{"compound": "Ag8In3", "space_group": "C2/m", "method": "r2SCAN", "E_hull [meV per atom]": 9, "cohesive energy of the solid [eV per atom]": 2.79, "electronic DOS g(E_F) [per eV per atom]": 0.27, "Sommerfeld constant without mass enhancement [mJ/(mol K²)]": 7.2, "ρ_calc [g/cm³]": 9.86}
{"compound": "Zr3PtPd2Al3", "space_group": "P-62m", "system": "(10-10) surface, 6.0 Å film", "method": "PBEsol+DMFT", "linear specific heat coefficient γ [mJ/(mol K²)]": 15.228}
{"compound": "N2PTi4Zn", "space_group": "P-6m2", "method": "r2SCAN", "E_hull [meV per atom]": 109, "cohesive energy of the solid [eV per atom]": 5.49, "electronic DOS g(E_F) [per eV per atom]": 0.38, "Sommerfeld constant without mass enhancement [mJ/(mol K²)]": 7.12, "ρ_calc [g/cm³]": 5.20}
{"compound": "Co4InTi3", "space_group": "R-3m", "method": "r2SCAN", "E_hull [meV per atom]": 0.0, "cohesive energy of the solid [eV per atom]": 4.78, "electronic DOS g(E_F) [per eV per atom]": 0.29, "Sommerfeld constant without mass enhancement [mJ/(mol K²)]": 5.52, "ρ_calc [g/cm³]": 7.53}
{"compound": "Fe3O13P3Sr", "space_group": "P2_1/m", "method": "r2SCAN+U", "vibrational contribution to the entropy at 50 K [J/(mol K)]": 22, "vibrational contribution to the entropy at 100 K [J/(mol K)]": 84, "vibrational contribution to the entropy at 200 K [J/(mol K)]": 222, "vibrational contribution to the entropy at 298 K [J/(mol K)]": 342, "vibrational contribution to the entropy at 600 K [J/(mol K)]": 614, "vibrational contribution to the entropy at 1000 K [J/(mol K)]": 848}
{"compound": "Zr3Au4Al2", "space_group": "C2/m", "method": "r2SCAN", "E_hull [meV per atom]": 27, "cohesive energy of the solid [eV per atom]": 4.86, "electronic DOS g(E_F) [per eV per atom]": 0.45, "Sommerfeld constant without mass enhancement [mJ/(mol K²)]": 9.45, "ρ_calc [g/cm³]": 11.27, "formation energy E_f calculated with spin–orbit coupling (SOC) [eV per atom]": -0.682}
{"compound": "Ga5Sc4Si2", "space_group": "P2/m", "method": "r2SCAN", "E_hull [meV per atom]": 70, "cohesive energy of the solid [eV per atom]": 4.21, "electronic DOS g(E_F) [per eV per atom]": 0.45, "Sommerfeld constant without mass enhancement [mJ/(mol K²)]": 11.7, "ρ_calc [g/cm³]": 4.85}
{"compound": "Ge3MgRh4Sr2", "space_group": "P-4m2", "method": "r2SCAN", "E_hull [meV per atom]": 17, "cohesive energy of the solid [eV per atom]": 4.61, "electronic DOS g(E_F) [per eV per atom]": 0.39, "Sommerfeld constant without mass enhancement [mJ/(mol K²)]": 9.1, "ρ_calc [g/cm³]": 7.27}
{"compound": "Ag4AlY5", "space_group": "P4/mmm", "method": "r2SCAN", "E_hull [meV per atom]": 3, "cohesive energy of the solid [eV per atom]": 3.92, "electronic DOS g(E_F) [per eV per atom]": 0.54, "Sommerfeld constant without mass enhancement [mJ/(mol K²)]": 12.7, "ρ_calc [g/cm³]": 6.31}
{"compound": "Al3Ru4Zr", "space_group": "P4/mmm", "method": "r2SCAN", "E_hull [meV per atom]": 0.0, "cohesive energy of the solid [eV per atom]": 5.94, "electronic DOS g(E_F) [per eV per atom]": 0.73, "Sommerfeld constant without mass enhancement [mJ/(mol K²)]": 13.84, "ρ_calc [g/cm³]": 8.36}
{"compound": "BSiTa4", "space_group": "P4/mcc", "method": "r2SCAN", "E_hull [meV per atom]": 13, "cohesive energy of the solid [eV per atom]": 7.75, "electronic DOS g(E_F) [per eV per atom]": 0.34, "Sommerfeld constant without mass enhancement [mJ/(mol K²)]": 4.80, "ρ_calc [g/cm³]": 14.29, "formation energy E_f calculated with spin–orbit coupling (SOC) [eV per atom]": -0.651}
{"compound": "Cu2GaAlS4", "space_group": "I-4", "method": "r2SCAN", "300 K volume [Å3/atom]": 18.67, "mass density at 300 K [g/cm³]": 3.91, "B_static [GPa]": 87, "bulk modulus of elasticity at 0 K [GPa]": 85, "bulk modulus of elasticity at 300 K [GPa]": 83, "isobaric heat capacity at 300 K [J/(mol K)]": 177.6}
{"compound": "AsMn2S6Tl2", "space_group": "C2/m", "method": "r2SCAN", "E_hull [meV per atom]": 66, "cohesive energy of the solid [eV per atom]": 3.39, "electronic DOS g(E_F) [per eV per atom]": 0.41, "Sommerfeld constant without mass enhancement [mJ/(mol K²)]": 10.6, "ρ_calc [g/cm³]": 5.32, "formation energy E_f calculated with spin–orbit coupling (SOC) [eV per atom]": -0.527}
{"compound": "Hf2MoPd", "space_group": "P4/mmm", "method": "PBEsol+DMFT", "linear specific heat coefficient γ [mJ/(mol K²)]": 6.780}
{"compound": "KMnPu2Se4", "space_group": "Cmcm", "method": "r2SCAN+rVV10", "E_hull [meV per atom]": 41, "cohesive energy of the solid [eV per atom]": 4.44, "electronic DOS g(E_F) [per eV per atom]": 0.70, "Sommerfeld constant without mass enhancement [mJ/(mol K²)]": 13.20, "ρ_calc [g/cm³]": 6.76, "formation energy E_f calculated with spin–orbit coupling (SOC) [eV per atom]": -1.586}
{"compound": "C2Co5Ga", "space_group": "Immm", "method": "PBEsol+DMFT", "remark": "not the ground state", "linear specific heat coefficient γ [mJ/(mol K²)]": 25.768}
{"compound": "CrSi3", "space_group": "Pmma", "method": "PET-OMat, harmonic, at constant volume, on a structure that the potential relaxed and DFT didn't", "harmonic heat capacity at 298 K by a learned potential [J/(mol K)]": 82.4}
{"compound": "SnTi2Zn", "space_group": "C2/m", "method": "PBEsol+DMFT", "linear specific heat coefficient γ [mJ/(mol K²)]": 10.088}
{"compound": "CuNi5S8", "space_group": "F-43m", "method": "r2SCAN", "E_hull [meV per atom]": 4, "cohesive energy of the solid [eV per atom]": 4.08, "electronic DOS g(E_F) [per eV per atom]": 0.48, "Sommerfeld constant without mass enhancement [mJ/(mol K²)]": 15.8, "ρ_calc [g/cm³]": 4.77}
{"compound": "Al4Ge9Sr7", "space_group": "Fmm2", "method": "r2SCAN", "E_hull [meV per atom]": 38, "cohesive energy of the solid [eV per atom]": 3.66, "electronic DOS g(E_F) [per eV per atom]": 0.37, "Sommerfeld constant without mass enhancement [mJ/(mol K²)]": 17.4, "ρ_calc [g/cm³]": 4.37}
{"compound": "Al8CoFe2Mn", "space_group": "P4/mmm", "system": "2/2 superlattice", "method": "PBEsol+DMFT", "linear specific heat coefficient γ [mJ/(mol K²)]": 44.66}
{"compound": "CFeMnSc2Si2", "space_group": "Cm", "method": "r2SCAN", "E_hull [meV per atom]": 5, "cohesive energy of the solid [eV per atom]": 5.30, "electronic DOS g(E_F) [per eV per atom]": 0.39, "Sommerfeld constant without mass enhancement [mJ/(mol K²)]": 6.37, "ρ_calc [g/cm³]": 4.52}
{"compound": "InLa2Rh", "space_group": "Pnma", "method": "r2SCAN", "E_hull [meV per atom]": 5, "cohesive energy of the solid [eV per atom]": 4.67, "electronic DOS g(E_F) [per eV per atom]": 0.84, "Sommerfeld constant without mass enhancement [mJ/(mol K²)]": 7.92, "ρ_calc [g/cm³]": 7.22}
{"compound": "InN2Zr3", "space_group": "P6_3/mmc", "method": "r2SCAN", "E_hull [meV per atom]": 26, "cohesive energy of the solid [eV per atom]": 6.28, "electronic DOS g(E_F) [per eV per atom]": 0.48, "Sommerfeld constant without mass enhancement [mJ/(mol K²)]": 6.84, "ρ_calc [g/cm³]": 7.39}
{"compound": "Ba2MnS6Zr", "space_group": "P2_1/c", "method": "r2SCAN", "E_hull [meV per atom]": 93, "cohesive energy of the solid [eV per atom]": 4.79, "electronic DOS g(E_F) [per eV per atom]": 0.11, "Sommerfeld constant without mass enhancement [mJ/(mol K²)]": 2.6, "ρ_calc [g/cm³]": 4.41}
{"compound": "Al5Mn", "space_group": "Pmma", "method": "r2SCAN", "E_hull [meV per atom]": 86, "cohesive energy of the solid [eV per atom]": 3.60, "electronic DOS g(E_F) [per eV per atom]": 0.37, "Sommerfeld constant without mass enhancement [mJ/(mol K²)]": 5.16, "ρ_calc [g/cm³]": 3.43}
{"compound": "AlCrMo", "space_group": "I4mm", "method": "r2SCAN", "E_hull [meV per atom]": 135, "cohesive energy of the solid [eV per atom]": 4.32, "electronic DOS g(E_F) [per eV per atom]": 0.24, "Sommerfeld constant without mass enhancement [mJ/(mol K²)]": 1.74, "ρ_calc [g/cm³]": 6.78}
{"compound": "AgCu3Ge4Sr2", "space_group": "P-4m2", "method": "r2SCAN", "E_hull [meV per atom]": 63, "cohesive energy of the solid [eV per atom]": 3.70, "electronic DOS g(E_F) [per eV per atom]": 0.39, "Sommerfeld constant without mass enhancement [mJ/(mol K²)]": 9.2, "ρ_calc [g/cm³]": 6.62}
{"compound": "IrZn5", "space_group": "P3m1", "system": "element: Zn", "method": "r2SCAN, harmonic", "upper edge divided by lower edge of the lowest-frequency gap in the r2SCAN phonon spectrum (set to 1 without a gap)": 1, "phonon zero-point energy computed with the r2SCAN functional [meV per atom]": 25.2, "DFT (r2SCAN) vibrational entropy at T = 298 K [J/(mol K)]": 230.4, "Zn phonon band center from r2SCAN [cm^-1]": 140, "mean force constant of Zn (r2SCAN) [N/m]": 88, "one-dimensional root-mean-square displacement of zinc at 0 K from r2SCAN [Å]": 0.0475}
{"compound": "Cu4HfMn", "space_group": "F-43m", "method": "r2SCAN", "E_hull [meV per atom]": 29, "cohesive energy of the solid [eV per atom]": 4.32, "electronic DOS g(E_F) [per eV per atom]": 0.64, "Sommerfeld constant without mass enhancement [mJ/(mol K²)]": 9.06, "ρ_calc [g/cm³]": 9.89, "formation energy E_f calculated with spin–orbit coupling (SOC) [eV per atom]": -0.127}
{"compound": "CuLa2Si", "space_group": "P2_1/m", "method": "r2SCAN", "E_hull [meV per atom]": 42, "cohesive energy of the solid [eV per atom]": 4.60, "electronic DOS g(E_F) [per eV per atom]": 0.81, "Sommerfeld constant without mass enhancement [mJ/(mol K²)]": 7.60, "ρ_calc [g/cm³]": 5.94}
{"compound": "As2Rh", "space_group": "P2_1/c", "method": "r2SCAN", "lowest ω_opt(Γ) (< 0 if imaginary) [cm^-1]": 103.1, "mean linear expansion coefficient α at 300 K [×10⁻⁶ K⁻¹]": 6.904, "Grüneisen γ(300 K)": 1.390, "constant-pressure heat capacity (Cp) at 300 K [J/(mol K)]": 69.42, "entropy at 298.15 K [J/(mol K)]": 83.25}